Simulation summary

formula  symmetry  system  theory  result
SrAl2S4  I422  -0.8% biaxial strain in the (110) plane  PBEsol+D3(BJ)  lowest optical-branch frequency at the BZ center (negative for an imaginary mode) 51.87 1/cm
CsGaUBr6  No. 163  -  r2SCAN+U  site-resolved magnetic moment (U) 1.98 μB
Pt2AlO6  No. 58  -  HSE06  maximum magnitude of the atomic-sphere moment μ(O) 0.14 μB; maximum magnitude of the atomic-sphere moment μ(Pt) 0.13 μB
AgTaS3  No. 63  F substitutional on S, 4c site (0, 0.9, 0.25), most favorable growth conditions for this defect  r2SCAN with HSE06 band edges  energy of defect formation with the Fermi level at the gap centre 1.26 eV
K2AgAu  No. 63  -  r2SCAN+rVV10, from the optical spectrum  ωp,intra 2.80 eV
Cr3TeI6Cl  No. 156  -  r2SCAN+U+rVV10  formation enthalpy -0.61 eV per atom
HfAuZn2  No. 216  -  r2SCAN  n(Hf 5d) per atom summed over filled states 3.8; mean energy of the filled hafnium 5d states measured from the Fermi level -3.12 eV; n(Au 5d) per atom summed over filled states 9.5; mean energy of the filled gold 5d states measured from the Fermi level -5.94 eV; n(Zn 3d) per atom summed over filled states 10; mean energy of the filled zinc 3d states measured from the Fermi level -8.03 eV
Cs2KGaI4  P2/m  -  r2SCAN+rVV10 shifted to the HSE06 gap  n at 589 nm along the indicatrix axis 38° from the crystallographic c axis 1.95; 589 nm refractive index along an indicatrix axis inclined at 19° to a 1.96; index of refraction for b-polarized light (589 nm) 1.97